At the r2SCAN+rVV10 level, Cs4Y3PaS8 (R-3m) shows a 3p-projected electron count per S site in the occupied bands of 4.9 and a normalized first moment of the occupied S 3p projected density of states about EF of -4.22 eV.
At the HSE06+SOC level, Sc2Te3 (P-31c) shows an undoped conductivity σ divided by scattering time τ at 300 K of 8.6e-05 ×10¹⁸ per Ω m s, an undoped conductivity σ divided by scattering time τ at 600 K of 0.050 ×10¹⁸ per Ω m s and an undoped conductivity σ divided by scattering time τ at 900 K of 0.49 ×10¹⁸ per Ω m s.